First-principles data

CdZnSe2 in Pmn21, Zn-on-Cd antisite defect (ZnCd), in the growth that favours it most | r2SCAN+rVV10 with HSE06 band edges | formation energy ΔEf with the Fermi level at the center of the bandgap 0.00 eV
Ga2GeSe in I-42d, Mg on Ga's site, in the growth that favours it most | r2SCAN with HSE06 band edges | formation energy ΔEf with the Fermi level at the center of the bandgap 1.58 eV
B3 BeS, Cl dopant on a S site (ClS), in the growth that favours it most | r2SCAN with HSE06 band edges | formation energy ΔEf with the Fermi level at the center of the bandgap 0.59 eV
Bi2OS2 in P4/nmm, N dopant on a S site (NS), site 2c at 0.25 0.25 0.39, in the growth that favours it most | r2SCAN+rVV10 with HSE06 band edges (remark: further charges may be stable) | formation energy ΔEf with the Fermi level at the center of the bandgap 3.07 eV
Ca2ZnN2 in I4/mmm, Zn on Ca's site, in the growth that favours it most | r2SCAN with HSE06 band edges | formation energy ΔEf with the Fermi level at the center of the bandgap 2.05 eV
scheelite-type KTcO4, F dopant on an O site (FO), in the growth that favours it most | r2SCAN with HSE06 band edges | formation energy ΔEf with the Fermi level at the center of the bandgap 0.60 eV
C21H14BrClN2 in P-1, S dopant on a Cl site (SCl), in equilibrium with the phases into which the crystal would decompose | r2SCAN+rVV10 with HSE06 band edges (remark: Its formation energy is below zero at every Fermi level, so either the crystal takes up this defect in bulk, or a competing phase that would limit it isn't listed) | formation energy ΔEf with the Fermi level at the center of the bandgap -0.20 eV
SrCaSn in Pnma, N dopant on a Sn site (NSn), in the growth that favours it most | r2SCAN with HSE06 band edges | formation energy ΔEf with the Fermi level at the center of the bandgap 2.19 eV